Computed values

formula; symmetry; case; theory; result
zinc metagermanate ilmenite; -; Cl at an interstitial site; the study of a defect (r²SCAN, against HSE06's band edges); "ΔHf of the defect at EF = E_VBM + Eg/2 in its most favorable growth limit 6.04 eV; interstitial formation energy at mid-gap (elemental reference) 4.84 eV"
ordered InTe₀.₅S₂.₅; P1; H at an interstitial site; the study of a defect (r²SCAN+rVV10, against HSE06's band edges); ΔHf of the defect at EF = E_VBM + Eg/2 in its most favorable growth limit 0.44 eV
Mg1 N2 Zr1; I4₁/amd; N monovacancy; the study of a defect (r²SCAN, against HSE06's band edges); ΔHf of the defect at EF = E_VBM + Eg/2 in its most favorable growth limit -0.64 eV
Be2 Mg1 Te4 Zn1; Pc; Sb substituting for Te; the study of a defect (r²SCAN, against HSE06's band edges, with one trapped carrier's self-interaction removed); ΔHf of the defect at EF = E_VBM + Eg/2 in its most favorable growth limit 0.44 eV